According to DFT (r2SCAN), LaRh2Bi in R-3m has a ħω_p (intraband, unscreened) of 4.96 eV, a smallest eigenvalue of the unscreened plasma frequency tensor of 3.07 eV, a first (lowest) plasmon energy of 11.31 eV, a solar absorptivity of the opaque material of 46 %, a T_lum (film thickness 10 nm) of 29 % and a hyperbolic bandwidth of 0.00 eV.
According to DFT (r2SCAN), MgZrZn in I4mm has a ħω_p (intraband, unscreened) of 4.14 eV, a smallest eigenvalue of the unscreened plasma frequency tensor of 2.26 eV, a first (lowest) plasmon energy of 14.16 eV, a LSPR quality factor −ε′/ε″ (λ = 633 nm) of 0.13, a solar absorptivity of the opaque material of 42 % and a T_lum (film thickness 10 nm) of 27 %.
At the DFT (r2SCAN) level, RaAgO2 in P4/mmm shows a ħω_p (intraband, unscreened) of 4.12 eV, a smallest eigenvalue of the unscreened plasma frequency tensor of 0.29 eV, a first (lowest) plasmon energy of 2.32 eV, an onset of interband transitions of 1.01 eV, a spectral width of the transmission window above the plasmon of 0.00 eV and a solar absorptivity of the opaque material of 56 %.
According to DFT (r2SCAN), Nb2MoCr in Imma, no. 74 has a ħω_p (intraband, unscreened) of 6.04 eV, a smallest eigenvalue of the unscreened plasma frequency tensor of 4.59 eV, a first (lowest) plasmon energy of 11.16 eV, a solar absorptivity of the opaque material of 35 %, a T_lum (film thickness 10 nm) of 14 % and a hyperbolic bandwidth of 0.00 eV.